HISS run on Hf2IrCo3 [R-3m] (remark: doubtful: the cells may be in different spin or electronic states, so their differences needn't come from the stated change) finished: conventional cell volume (hexagonal axes, Z = 3) = 274.5 Å³
r2SCAN+U run on Ca4Ni4MoO3(PO4)(P2O7)3 [P1, No. 1] finished: conventional cell volume (44 atoms) = 522.7 Å³, volume per atom = 11.88 Å³